| crystal | symmetry | functional | result |
|---|---|---|---|
| La4PdGe | Pmmn | r²SCAN | volume of the conventional unit cell 337.6 Å³; number of atoms in the cell 12 |
| Mg3ZnSi2O8 | Cm | SevenNet-0+D3(BJ) (machine-learned potential) | unit-cell volume (28 atoms) 244.5 Å³ |
| ZnNiF6 | R-3 | HSEsol | cell volume V (hexagonal axes) 264.5 Å³; number of formula units Z 3; volume per atom 11.02 Å³ |
| Na5SnSb4 | P4/m | r2SCAN+rVV10 | unit cell volume 253.5 Å³; number of atoms in the cell 10 |
| Rb3W2Si2N8 | P-4m2 | r²SCAN | volume of the unit cell 275.1 Å³; number of formula units Z 1 |
| MgHgSn2As4 | I-4 | r²SCAN | unit cell volume 448.7 Å³; number of atoms in the cell 16 |
| Mg4Zr5Ni6 | Amm2 | r²SCAN | unit-cell volume (Z = 4) 1021 Å³ |
| Cd2AlNO2 | Cmc21 | MACE-MPA-0 (machine-learned potential) | unit cell volume (24 atoms) 342.3 Å³ |
| Sn3GeSi | R3m | SevenNet-l3i5 (machine-learned potential) | volume of the conventional unit cell (hexagonal axes, 30 atoms) 898.0 Å³ |
| In2SnCl4 | C2/m | PET-OMat-S (machine-learned potential) | unit cell volume (Z = 2) 499.7 Å³ |
| AlGaP2 | P-4m2 | AM05 | cell volume V 82.49 Å³; number of atoms in the cell 4; volume per atom 20.62 Å³ |
| Ca2EuNbO6 | R3 | r²SCAN | conventional cell volume (hexagonal axes) 414.9 Å³; number of formula units Z 3 |